Calculated properties

## BrCl5Rb2Tc [I4mm, #107]
r2SCAN+rVV10 shifted to the HSE06 gap results
static index of refraction (electronic only): 1.91
high-frequency relative permittivity: 3.66
589 nm refractive index: 1.99
zero-frequency electronic birefringence Δn(0): 0.048
birefringence Δn at 589 nm: 0.067
V_d: 14

## MoSeI [F-43m]
r2SCAN shifted to the HSE06 gap results
static index of refraction (electronic only): 3.13
high-frequency relative permittivity: 9.78
589 nm refractive index: 3.79
absorption threshold for vertical transitions at α = 1 μm⁻¹: 2.07 eV
calculated absorption onset energy minus bandgap: 0.34 eV
absorption threshold for vertical transitions at α = 10 μm⁻¹: 2.35 eV

## francium sodium arsenide Fr2NaAs [P63/mmc, #194]
r2SCAN shifted to the HSE06 gap with spin–orbit coupling results
static index of refraction (electronic only): 2.90
high-frequency relative permittivity: 8.43
589 nm refractive index: 2.83
zero-frequency electronic birefringence Δn(0): 0.152
birefringence Δn at 589 nm: 0.557
absorption threshold for vertical transitions at α = 1 μm⁻¹: 0.58 eV

## ClInO3Ra2 [P4/nmm, #129]
r2SCAN shifted to the HSE06 gap results
static index of refraction (electronic only): 1.94
high-frequency relative permittivity: 3.77
589 nm refractive index: 1.99
zero-frequency electronic birefringence Δn(0): 0.018
birefringence Δn at 589 nm: 0.023
V_d: 26

## uranium tin sulfide USn2S4 [Pbam, #55]
r2SCAN+rVV10 shifted to the HSE06 gap results
static index of refraction (electronic only): 2.71
high-frequency relative permittivity: 7.33
589 nm refractive index: 2.99
zero-frequency electronic birefringence Δn(0): 0.301
birefringence Δn at 589 nm: 0.523
absorption threshold for vertical transitions at α = 1 μm⁻¹: 1.70 eV

## calcium palladium fluoride CaPdF4 [I-4m2, #119]
r2SCAN shifted to the HSE06 gap results
static index of refraction (electronic only): 1.62
high-frequency relative permittivity: 2.63
589 nm refractive index: 1.64
zero-frequency electronic birefringence Δn(0): 0.131
birefringence Δn at 589 nm: 0.139
V_d: 37

## C18H14F4N2O2 [P-1, #2]
r2SCAN+rVV10 shifted to the HSE06 gap results
static index of refraction (electronic only): 1.75
high-frequency relative permittivity: 3.06
589 nm refractive index: 1.79
zero-frequency electronic birefringence Δn(0): 0.397
birefringence Δn at 589 nm: 0.436
V_d: 26

## rubidium cerium chloride Rb2CeCl8 [C2/m, #12]
r2SCAN+rVV10 shifted to the HSE06 gap results
static index of refraction (electronic only): 1.76
high-frequency relative permittivity: 3.10
589 nm refractive index: 1.82
zero-frequency electronic birefringence Δn(0): 0.262
birefringence Δn at 589 nm: 0.303
V_d: 13